DFT results

Compound & Space group & Functional & Result \\
\hline
pyrochlore Lu$_{2}$Mn$_{2}$O$_{7}$ & - & r2SCAN+U & minimum manganese–oxygen bond distance d$_{min}$ 1.91 Å; minimum lutetium–oxygen bond distance d$_{min}$ 2.12 Å \\
CrV(PO$_{4}$)$_{2}$ & P1 & r2SCAN+U & minimum phosphorus–oxygen bond distance d$_{min}$ 1.49 Å; minimum vanadium–oxygen bond distance d$_{min}$ 1.91 Å; minimum chromium–oxygen bond distance d$_{min}$ 1.92 Å \\
Sc$_{2}$VCo$_{3}$ & R$\bar{3}$m & r2SCAN & minimum vanadium–cobalt bond distance d$_{min}$ 2.36 Å; minimum scandium–cobalt bond distance d$_{min}$ 2.70 Å \\
ZnCoPdO4 & Imma & r2SCAN & minimum cobalt–oxygen bond distance d$_{min}$ 1.91 Å; minimum zinc–oxygen bond distance d$_{min}$ 1.97 Å; minimum palladium–oxygen bond distance d$_{min}$ 2.02 Å \\
Li2NiSnO4 & I-4m2 & r2SCAN+U & minimum tin–oxygen bond distance d$_{min}$ 2.02 Å; minimum lithium–oxygen bond distance d$_{min}$ 2.09 Å; minimum nickel–oxygen bond distance d$_{min}$ 2.09 Å \\
CaRuBN & P4/nmm & r2SCAN & minimum boron–nitrogen bond distance d$_{min}$ 1.37 Å; minimum ruthenium–boron bond distance d$_{min}$ 2.31 Å; minimum calcium–nitrogen bond distance d$_{min}$ 2.41 Å \\
VB2O4 & C2/c & r2SCAN+U & minimum boron–oxygen bond distance d$_{min}$ 1.44 Å; minimum vanadium–oxygen bond distance d$_{min}$ 2.13 Å \\
Sc4CoIn3 & P4/mmm & r2SCAN & minimum scandium–cobalt bond distance d$_{min}$ 2.75 Å; minimum scandium–indium bond distance d$_{min}$ 3.11 Å \\
NiAuZn4 & C2/m & r2SCAN & minimum nickel–zinc bond distance d$_{min}$ 2.57 Å; minimum Zn–Zn interatomic distance 2.57 Å; minimum gold–zinc bond distance d$_{min}$ 2.69 Å \\
Y$_{3}$Ru$_{2}$ & I4/mmm & r2SCAN+rVV10 & minimum yttrium–ruthenium bond distance d$_{min}$ 2.86 Å \\
Hf4C2SbAs & P-6m2 & r2SCAN & minimum hafnium–carbon bond distance d$_{min}$ 2.31 Å; minimum hafnium–arsenic bond distance d$_{min}$ 2.72 Å; minimum hafnium–antimony bond distance d$_{min}$ 2.99 Å \\
Cs$_{2}$Fe$_{2}$P$_{3}$O$_{8}$F$_{7}$ & Aea2 & r2SCAN+U & minimum phosphorus–oxygen bond distance d$_{min}$ 1.48 Å; minimum phosphorus–fluorine bond distance d$_{min}$ 1.55 Å; minimum iron–fluorine bond distance d$_{min}$ 1.87 Å; minimum cesium–fluorine bond distance d$_{min}$ 3.07 Å \\
RbNaMg$_{2}$Sb$_{2}$ & P4mm & r2SCAN+rVV10 & minimum magnesium–antimony bond distance d$_{min}$ 2.88 Å; minimum sodium–antimony bond distance d$_{min}$ 3.48 Å; minimum rubidium–antimony bond distance d$_{min}$ 3.57 Å \\
LaFe$_{4}$Al & Cmmm & r2SCAN & minimum Fe–Fe interatomic distance 2.48 Å; minimum iron–aluminum bond distance d$_{min}$ 2.61 Å; minimum lanthanum–iron bond distance d$_{min}$ 2.98 Å \\
Cs2KAt3 & P-3m1 & r2SCAN+rVV10 & minimum potassium–astatine bond distance d$_{min}$ 3.64 Å; minimum cesium–astatine bond distance d$_{min}$ 3.89 Å \\
Ag$_{8}$Zn$_{2}$Al & C2/m & r2SCAN & minimum silver–zinc bond distance d$_{min}$ 2.73 Å; minimum silver–aluminum bond distance d$_{min}$ 2.76 Å \\
MgNi$_{2}$ & Fd$\bar{3}$m & r2SCAN & minimum Ni–Ni interatomic distance 2.38 Å; minimum magnesium–nickel bond distance d$_{min}$ 2.80 Å \\
Pt2MnGe & Cmcm & r2SCAN & minimum platinum–germanium bond distance d$_{min}$ 2.47 Å; minimum platinum–manganese bond distance d$_{min}$ 2.78 Å \\
gallium fluoride & Pm$\bar{3}$m & r2SCAN & minimum gallium–fluorine bond distance d$_{min}$ 1.88 Å \\
YCo$_{2}$RuC & P4/mmm & r2SCAN & minimum cobalt–carbon bond distance d$_{min}$ 1.98 Å; minimum ruthenium–carbon bond distance d$_{min}$ 2.05 Å; minimum yttrium–ruthenium bond distance d$_{min}$ 2.80 Å \\
Ba$_{2}$SrBi$_{2}$ & P$\bar{3}$m1 & r2SCAN+rVV10 & minimum barium–bismuth bond distance d$_{min}$ 3.46 Å; minimum strontium–bismuth bond distance d$_{min}$ 3.71 Å \\
Ba$_{2}$HfZrS$_{6}$ & Fm$\bar{3}$m & r2SCAN+rVV10 & minimum hafnium–sulfur bond distance d$_{min}$ 2.49 Å; minimum zirconium–sulfur bond distance d$_{min}$ 2.51 Å; minimum barium–sulfur bond distance d$_{min}$ 3.53 Å \\
LaCo$_{2}$Al$_{5}$ & Immm & r2SCAN & minimum cobalt–aluminum bond distance d$_{min}$ 2.26 Å; minimum lanthanum–cobalt bond distance d$_{min}$ 3.25 Å \\
NaSr$_{2}$OsO$_{6}$ & P2$_{1}$/c & r2SCAN & minimum osmium–oxygen bond distance d$_{min}$ 1.86 Å; minimum sodium–oxygen bond distance d$_{min}$ 2.26 Å; minimum strontium–oxygen bond distance d$_{min}$ 2.50 Å \\